AM05 run on Mn2SbCl [P3m1] (remark: doubtful: the cell's symmetry or starting geometry may have kept it from a lower structure; another spin order may be lower) finished: total spin moment per formula unit = 9.50 μB
r2SCAN+rVV10 run on Cu3K3P2 [R-3m] finished: total spin moment per formula unit = 0.00 μB
HSEsol run on CuP15 [P21/c] finished: net moment = 0.00 μB/formula unit
DFT-r2SCAN run on FeMn4Nb5 [P4/mmm] finished: magnetic moment = 1.04 μB per formula unit
DFT-r2SCAN run on IrCa2Si [Amm2] finished: magnetic moment per formula unit = 0.00 μB
DFT-r2SCAN run on Zn2AgNd [Pnma] (remark: 4f moments left out) finished: magnetic moment = 0.00 μB/formula unit
DFT-r2SCAN run on SnMg3Y4 [R-3m] finished: net moment per formula unit = 0.00 μB
DFT-r2SCAN run on Nb6NaSe8 [P-3] finished: net magnetic moment = 0.00 μB/formula unit